Computed values

formula  space group  theory  remark  result
tetragonal Ca3ZrTi2O9  P4/mmm, No. 123  DFT (PBEsol)  -  unit cell volume (Z = 1) 183.6 Å³
W3MoSe8  Pmm2  rev-vdW-DF2  -  unit cell volume 247.1 Å³; number of atoms in the cell 12
rhombohedral Al2Ga2PAs3  R3m, No. 160  MACE-MPA-0 (machine-learned potential)  -  unit cell volume (hexagonal axes) 546.7 Å³; number of atoms in the cell 24
tetragonal SrMg6Ga2  P4/mmm, No. 123  TM  doubtful: the cell isn't fully relaxed  unit cell volume (Z = 1) 206.0 Å³
RhGa4Al  I4/mcm  hybrid DFT (HSE06)  -  unit cell volume 397.0 Å³; number of atoms in the cell 24
monoclinic GeHf3O8  C2, No. 5  SevenNet-0 (machine-learned potential)  -  unit cell volume 670.6 Å³; number of atoms in the cell 24
BiInTeO6  P-31c  DFT (r2SCAN)  -  unit cell volume 248.4 Å³; number of formula units Z 2
cubic manganese gallium nitride (Mn3GaN)  Pm-3m, No. 221  MACE-MPA-0 (machine-learned potential)  -  unit cell volume (5 atoms) 55.01 Å³
Sc2MnFeCGe2  Cm  DFT (PBEsol)  -  unit cell volume (14 atoms) 197.5 Å³
Fr2ZnCdAs2  P-6m2  r2SCAN+D4+SOC  -  unit cell volume 202.1 Å³; number of formula units Z 1
C2H8IN  C2/m  vdW-DF  -  unit cell volume (48 atoms) 572.8 Å³
orthorhombic MoWAu8  Cmmm, No. 65  DFT (PBEsol)  -  unit cell volume 331.4 Å³; number of formula units Z 2
tetragonal LaIrGe3  I4mm, No. 107  DFT (PBEsol)  -  unit cell volume (10 atoms) 195.6 Å³
trigonal HgZnS2  P3m1, No. 156  DFT (LDA)  -  unit cell volume 85.63 Å³; number of atoms in the cell 4
InAuPdSn  F-43m  r2SCAN+rVV10  -  unit cell volume 316.1 Å³; number of atoms in the cell 16
trigonal lithium hexafluoroplumbate (Li2PbF6)  P321, No. 150  DFT (r2SCAN)  -  unit cell volume (27 atoms) 318.9 Å³